Calculated properties

Within r2SCAN+rVV10, In<sub>2</sub>AlAsSe<sub>3</sub>(10-1) (Cm, No. 8) is found to have a surface energy of 0.5 J m-2. The (10-1) surface plane of SnTa<sub>2</sub>O<sub>6</sub> (tin tantalum oxide) (C2, No. 5) was studied in r²SCAN, where its surface energy equals 0.5 J m-2. Within r²SCAN, the (210) facet of PrPd4Sb2 (P42/mnm, tetragonal) is found to have a surface energy of 1.1 J m-2. Within r²SCAN, the (001) surface plane of Y-Nb-Ru compound Y<sub>2</sub>NbRu<sub>2</sub> (Immm, No. 71) (top layer Y, then NbRu<sub>2</sub>) is found to have a surface energy of 1.5 J m-2. Within r²SCAN, the (111) surface of Sr2AlSbO6 (Fm-3m) (ending in half a plane of Al over SrO3) is found to have a surface energy of 1.8 J m-2. The (110) surface plane of LaWB<sub>4</sub> (lanthanum tungsten boride) (Pbam, No. 55) was studied in r²SCAN, where its surface energy equals 2.1 J m-2. Within r²SCAN, Li<sub>4</sub>Ca<sub>3</sub>Si<sub>2</sub>N<sub>6</sub>(001) (C2/m, No. 12) (remark: may be polar) is found to have a surface energy of 1.4 J m-2. The (113) surface plane of ZrCuGe<sub>2</sub> (zirconium copper germanide) (P4/nmm, No. 129) was studied in r²SCAN, where its surface energy equals 1.5 J m-2. The (101) surface plane of Sr-Rh-Ga compound SrRhGa<sub>4</sub> (Pmma, No. 51) was studied in r²SCAN, where its surface energy equals 1.1 J m-2. Within r²SCAN, the (100) surface plane of Au-Ag-In compound Au<sub>3</sub>AgIn<sub>5</sub> (I-4m2, No. 119) (d<sub>slab</sub> = 4.6 Å) is found to have a surface energy of 0.6 J m-2. Within r²SCAN, the (321) surface plane of Zr<sub>2</sub>Si (zirconium silicide) (I4/mcm, No. 140) is found to have a surface energy of 2.2 J m-2. Within r²SCAN, the (101) surface plane of Zn<sub>2</sub>PdO<sub>3</sub> (zinc palladium oxide) (P4<sub>2</sub>/mmc, No. 131) is found to have a surface energy of 1.2 J m-2. Within r2SCAN+SOC, the (100) surface of SrHfPt (P4/nmm) (4.7 Å film) (remark: doubtful: it includes the strain energy of another functional's geometry) is found to have a surface energy of 1.0 J m-2. Within r²SCAN, the (211) surface plane of Ba<sub>3</sub>GaO<sub>5</sub> (barium gallium oxide) (I4/mcm, No. 140) (remark: perhaps lowered by a distortion) is found to have a surface energy of 0.6 J m-2. Within r²SCAN, the (11-20) surface plane of Co<sub>3</sub>NiSi<sub>4</sub> (cobalt nickel silicide) (R3, No. 146) (treated as non-magnetic) is found to have a surface energy of 1.8 J m-2. Within r2SCAN+U, the (0001) surface plane of BaNi<sub>3</sub>O<sub>7</sub> (barium nickel oxide) (R-3, No. 148) (treated as non-magnetic) is found to have a surface energy of 0.4 J m-2. Within r²SCAN, the (331) surface plane of W-Ru-Zn compound WRu<sub>2</sub>Zn (Fm-3m, No. 225) is found to have a surface energy of 3.0 J m-2. Within r²SCAN, ordered RbBr<sub>0.5</sub>Cl<sub>2.5</sub>(011) (P2<sub>1</sub>/m, No. 11) is found to have a surface energy of 0.1 J m-2. The (101) surface plane of Mn-Fe-Al compound MnFe<sub>3</sub>Al<sub>4</sub> (I4/mmm, No. 139) was studied in r²SCAN, where its surface energy equals 1.7 J m-2. The (10-1) surface plane of CsHgF<sub>4</sub> (cesium mercury fluoride) (C2/c, No. 15) was studied in r2SCAN+rVV10, where its surface energy equals 0.3 J m-2. Within r2SCAN+rVV10, Cu<sub>3</sub>ZnRuIr<sub>3</sub>Te<sub>16</sub>(10-11) (R-3, No. 148) is found to have a surface energy of 0.7 J m-2. Within r²SCAN, chalcopyrite CdSiP<sub>2</sub>(110) (top layer P, then CdSi) is found to have a surface energy of 0.8 J m-2. Within r2SCAN+rVV10, ordered Cd<sub>0.25</sub>Zn<sub>0.75</sub>Se(001) (P-4m2, No. 115) (top layer a half layer of Zn, then Se, Zn, Se and Cd) is found to have a surface energy of 0.7 J m-2. Within r²SCAN, the (10-11) surface plane of W<sub>2</sub>N (tungsten nitride) (P6<sub>3</sub>/mmc, No. 194) (top layer N, then W) is found to have a surface energy of 3.3 J m-2. Within r2SCAN+rVV10, stannite Cu<sub>2</sub>HgSiTe<sub>4</sub>(001) is found to have a surface energy of 0.5 J m-2. Within r2SCAN+rVV10, ordered Mg<sub>0.2</sub>Hg<sub>0.8</sub>Te(11-20) (R3m, No. 160) is found to have a surface energy of 0.3 J m-2. Within r²SCAN, the (0001) surface plane of NaY<sub>2</sub>F<sub>7</sub> (sodium yttrium fluoride) (R-3m, No. 166) is found to have a surface energy of 0.5 J m-2. Within r²SCAN, the (110) surface plane of Ti-W compound TiW<sub>3</sub> (Fm-3m, No. 225) (top layer TiW<sub>3</sub>, then TiW<sub>3</sub>) is found to have a surface energy of 3.0 J m-2. Within HSE, the (010) surface of Zr2Ta3Si4 (P21/c) (3.4 Å film) (remark: doubtful: it includes the strain energy of another functional's geometry) is found to have a surface energy of 2.7 J m-2. Within r2SCAN+U, the (010) surface of Bi2InCrO6 (P21/c) (ending in O over O and BiO) is found to have a surface energy of 1.0 J m-2. The (101) surface plane of Eu<sub>3</sub>Al<sub>2</sub>P<sub>4</sub> (europium aluminum phosphide) (C2/c, No. 15) (top layer Al, then P) was studied in r²SCAN, where its surface energy equals 0.7 J m-2. Within r2SCAN+rVV10, the (111) surface plane of Sc<sub>4</sub>As<sub>3</sub> (scandium arsenide) (Pnma, No. 62) is found to have a surface energy of 1.4 J m-2.